DFT results

MgCdSTe (R3m) by HSE06 hybrid DFT → cell volume V (hexagonal axes) 696.4 Å³, number of formula units Z 6
BeHg$_{4}$Te$_{5}$ (No. 82) by PET-OMat-S (machine-learned potential) → volume of the unit cell 668.6 Å³, number of atoms in the cell 20, volume per atom 33.43 Å³
CuInSnTe$_{3}$Se (No. 1) by r2SCAN meta-GGA → unit cell volume 221.6 Å³, number of formula units Z 1
TiCuNi$_{4}$ (No. 160) by EAM (force field) → cell volume V (hexagonal axes, Z = 3) 223.1 Å³, volume per atom 12.40 Å³
Sc$_{4}$Zr$_{4}$Pt$_{7}$Cu (No. 215) by DFT (PBEsol) → unit cell volume (16 atoms) 282.6 Å³
silver dicyanamide (AgC$_{2}$N$_{3}$) (No. 63) by r2SCAN+D3(BJ) → unit cell volume (Z = 4) 325.4 Å³
lanthanum nitride (LaN) (No. 194) by DFT (PBE) → unit cell volume (4 atoms) 86.44 Å³
WMnCo2 (P3m1) by r2SCAN meta-GGA → cell volume V (12 atoms) 148.9 Å³